First-principles data

## tetragonal Al4NP3 [#115]
r2SCAN results
unit-cell volume (Z = 1): 139.0 Å³

## zinc-blende InP [F-43m]
BEEF-vdW results
unit cell volume (8 atoms): 213.9 Å³
volume per atom: 26.74 Å³

## PbSc2RuO6 [R3]
MACE-MPA-0 (machine-learned potential) results
unit cell volume (hexagonal axes, 30 atoms): 388.1 Å³

## trigonal ZrSeS [#156]
BLYP results
remark: it relaxed far from the starting structure
volume of the unit cell: 140.2 Å³
number of atoms in the cell: 3

## ordered Hf0.5Zr0.5O2 [#166]
r2SCAN+rVV10 results
unit cell volume (hexagonal axes, 18 atoms): 193.6 Å³

## kyanite (Al2SiO5)
SevenNet-0+D3(BJ) (machine-learned potential) results
unit cell volume (32 atoms): 296.9 Å³

## trigonal ordered NbSe0.75S1.25 [#156]
rVV10 results
unit-cell volume: 251.9 Å³
number of atoms in the cell: 12

## CuPtF6 [P-1]
r2SCAN results
volume of the unit cell (16 atoms): 193.9 Å³

## rock-salt indium(III) nitride [#225]
CHGNet 0.3.0 (machine-learned potential) results
unit-cell volume: 105.6 Å³
number of formula units Z: 4

## monoclinic Y3GaTe2 [#12]
PBEsol results
unit cell volume: 652.8 Å³
number of formula units Z: 4
volume per atom: 27.20 Å³

## tetragonal Li2Hg2In [#107]
PBE results
unit cell volume: 204.2 Å³
number of formula units Z: 2
volume per atom: 20.42 Å³

## trigonal MgMnP2O6 [#149]
r2SCAN+U results
unit cell volume: 118.2 Å³
number of formula units Z: 1

## rhombohedral AlGa3O6 [#146]
PBE results
unit cell volume (hexagonal axes): 291.6 Å³
number of formula units Z: 3

## Cs2AcLaS4 [P2/m]
PBEsol results
conventional cell volume (8 atoms): 261.3 Å³

## rhombohedral Ca2Ag2Au15 [#166]
r2SCAN results
volume of the unit cell (hexagonal axes, Z = 3): 1116 Å³

## vacancy-ordered double perovskite rubidium hexaiodopalladate
rev-vdW-DF2 results
unit cell volume: 1429 Å³
number of formula units Z: 4
volume per atom: 39.69 Å³